With r2SCAN+rVV10 with HSE06 band edges, we obtain for Fmmm Cs2P3(001) on a P63/mmc MoSe2(0001) substrate, fit 2 a valence band discontinuity ΔEv (positive if higher in the film) of 1.04 eV and a conduction band discontinuity ΔEc (positive if higher in the film) of 1.03 eV.

Calculations on C12H14BrNO2 (P21) with r2SCAN+rVV10 yield an effective mass mn* for electrons 9° away from the a axis of 12 mₑ.

Calculations on LaNiO3 (Pnma) with r2SCAN+U yield a DOS at the Fermi level of 0.13 per eV per atom.

Calculations on NaCa3Bi2N4 (Pmmm) with r²SCAN yield a B0 of 35 GPa.

Calculations on neutral antisite Al on the Cu sublattice (Al_Cu) in PtNi2CuAl4 (Pmmm) (32-atom simulation cell, with respect to the elemental phases) with HSE06 (remark: doubtful: it includes the strain energy of another functional's geometry) yield an energy of formation of 0.78 eV.

Calculations on Mg4CuIn (C2/c) with r²SCAN yield an interband part of Im ε(ω) at a photon energy of 3 eV of 6.0 and an interband part of Im ε(ω) at a photon energy of 5 eV of 1.6.

With LDA, we obtain for Ti2MnSe3S3 (Cm) a magnetization M of 0.32 μB/atom.

With r2SCAN+rVV10, we obtain for the Fm-3m SrSe(100)/P63cm YInO3(10-10) interface a W_sep of 1.57 J/m2, a minimum distance across the interface d_min of 2.44 angstrom and an interfacial dipole of 0.128 eV.

Calculations on Ca4TiSiO8 (Cmmm) with HSE06+BSE yield an Eb (lowest direct exciton) of 0.646 eV and a refractive index n at 589 nm with electron-hole interaction of 2.142.

With r²SCAN, we obtain for Ba3HfTa4O15 (Pc) a B0 of 163 GPa.

With HSE06, we obtain for PdPtTe3 (R-3) a calculated electronic band gap of 0.00 eV.

Calculations on C18H8BrClF2O3 (P-1) with r2SCAN+rVV10 yield a mean Bader effective charge QB of C of 0.24 e, a mean Bader effective charge QB of H of 0.09 e, a mean Bader effective charge QB of O of -1.13 e, a mean Bader effective charge QB of Br of -0.08 e, a mean Bader effective charge QB of Cl of -0.22 e and a mean Bader effective charge QB of F of -0.67 e.